| formula | symmetry | system | theory | calculated band gap Eg [eV] |
|---|---|---|---|---|
| ZrNi2Si2 | I4/mmm | +2% biaxial strain in the (100) plane, other dimensions held | HSE06 hybrid DFT | 0.00 |
| BeNa₂SiTeSe₃ | P1, no. 1 | - | BEEF-vdW | 2.55 |
| Cu₂MnGaTe₄ | I4̄2m, no. 121 | - | HSE06 hybrid DFT | 0.00 |
| LiAgCdSnSe4 | I-4 | - | r2SCAN meta-GGA | 0.98 |
| Rb₂PaTaO₆ | P6₃/mmc, no. 194 | - | HSE06 hybrid DFT | 4.39 |
| Mg2NbSb3 | Cmcm | - | SCAN | 0.00 |
| Na₄ScPu₃Se₈ | R3̄m, no. 166 | - | HSE06 hybrid DFT | 2.01 |
| Ac₃Ga₂CrO₉ | P3̄m1, no. 164 | - | HSE06 hybrid DFT | 4.61 |
| Cd₂TiO₄ | C2/m, no. 12 | - | r2SCAN meta-GGA | 2.40 |
| Y₄AuC₂Bi | P6̄m2, no. 187 | - | r2SCAN meta-GGA | 0.00 |
| KNiCoCl₆ | P312, no. 149 | - | HSE06 hybrid DFT | 3.24 |
| ordered Sb₂Se₀.₅Te₂.₅ | C2/m, no. 12 | - | r2SCAN+D4 | 0.20 |